DFT results

r²SCAN+rVV10 predicts that amorphous Y39Hf38La23 oxynitride with 45% N (remark: a learned potential made the glass) has a mass density (ρ) of 6.921 g/cm³, a Young modulus of 102.241 GPa, an average cation CN of 5.542, an average nearest-neighbor bond length of 2.283 Å and an energy of formation of -2.768 eV atom⁻¹. r²SCAN+rVV10 gives amorphous Si oxynitride with 48% N (remark: a learned potential made the glass) a mass density (ρ) of 2.77 g/cm³. r2SCAN gives Y11ScCo35GaB24 (space group Cm) a calculated density of 7.31 g/cm³, a crystal binding energy relative to isolated atoms of 5.48 eV atom⁻¹ and a Fermi-level density of states of 0.23 per eV per atom. r2SCAN gives hafnium copper nitride (Hf4CuN2) (space group Cmcm) a calculated density of 13.06 g/cm³, a decomposition energy (negative if stable) of -7 meV atom⁻¹, a crystal binding energy relative to isolated atoms of 6.79 eV atom⁻¹ and a Fermi-level density of states of 0.36 per eV per atom. r²SCAN+rVV10 predicts that barium zinc phosphide (Ba3Zn2P4) (space group C2/m) has a calculated density of 4.82 g/cm³, a decomposition energy (negative if stable) of 8 meV atom⁻¹ and a crystal binding energy relative to isolated atoms of 3.72 eV atom⁻¹. r2SCAN predicts that Al3TiN4 (space group P-43m) has a calculated density of 3.50 g/cm³, a decomposition energy (negative if stable) of 297 meV atom⁻¹, a crystal binding energy relative to isolated atoms of 5.74 eV atom⁻¹ and a Fermi-level density of states of 0.54 per eV per atom. r²SCAN+rVV10 predicts that Zr2RhPtCuSn2 (space group R3m) has a calculated density of 9.93 g/cm³, a decomposition energy (negative if stable) of 52 meV atom⁻¹ and a crystal binding energy relative to isolated atoms of 5.81 eV atom⁻¹. r2SCAN gives zirconium aluminum nitride (Zr3Al3N) (space group Fd-3m) a calculated density of 5.31 g/cm³, a decomposition energy (negative if stable) of 38 meV atom⁻¹, a crystal binding energy relative to isolated atoms of 5.60 eV atom⁻¹ and a Fermi-level density of states of 0.47 per eV per atom. PBEsol gives tantalum iron germanide (TaFeGe) (space group Pnma) a calculated density of 12.46 g/cm³, a decomposition energy (negative if stable) of -46 meV atom⁻¹ and a Fermi-level density of states of 0.82 per eV per atom. r2SCAN predicts that gallium rhodium oxide (Ga3Rh5O12) (space group P1) has a calculated density of 7.67 g/cm³, a decomposition energy (negative if stable) of 59 meV atom⁻¹ and a crystal binding energy relative to isolated atoms of 4.78 eV atom⁻¹. a learned potential gives a-SiO2-SrO-Al2O3 (molar ratio 88.2:9.2:2.6) a mass density (ρ) of 2.427 g/cm³, a number density of atoms of 66.373 atoms/nm³ and an average cation coordination of 4.228. PBEsol predicts that Cd6Se2TeS3 (space group P1) has a calculated density of 5.366 g/cm³, a mean nearest-neighbour (NN) spacing of 2.563 Å, a lattice parameter along the a axis of 7.363 Å, a b lattice parameter of 7.367 Å, a cell length c of 7.372 Å and an average Cd-site bond length (4 nearest neighbors) of 2.609 Å.